r2SCAN run on Hf3PtN [Cmcm] finished: volume of the unit cell (Z = 4) = 329.6 Å³
GFN1-xTB (tight binding) run on Ga4PAs3 [P-4m2] finished: volume of the unit cell = 188.9 Å³, number of formula units Z = 1
PBEsol run on Ru2RhAl3 [P-3m1] finished: unit cell volume (Z = 1) = 78.79 Å³
MACE-MPA-0 (machine-learned potential) run on cubic CuTi2S4 finished: unit cell volume = 1012 Å³, number of atoms in the cell = 56
MACE-MPA-0 (machine-learned potential) run on Sr3CoN3 [Cmcm] finished: cell volume V (Z = 4) = 499.3 Å³
LDA run on Cs2Te5 [C2/m] finished: cell volume = 534.1 Å³, number of formula units Z = 2, volume per atom = 38.15 Å³
rVV10 run on Mg2SeBr2 [C2/m] finished: volume of the conventional unit cell (10 atoms) = 247.0 Å³
r2SCAN run on FeCo3Pt [P21/m] finished: unit cell volume = 121.0 Å³, number of atoms in the cell = 10
PBEsol run on Ba2BiPO2Te3 [Cm] finished: cell volume (18 atoms) = 492.5 Å³, volume per atom = 27.36 Å³
MACE-MPA-0 (machine-learned potential) run on Zr2Ti2CN3 [R-3m] finished: unit cell volume (hexagonal axes) = 265.4 Å³, number of formula units Z = 3, volume per atom = 11.06 Å³
r2SCAN run on Ba3ReN4I [I4/mcm] finished: unit cell volume (Z = 4) = 831.6 Å³
HSE06 run on PrAgAl3 [I4mm] finished: unit cell volume (Z = 2) = 205.8 Å³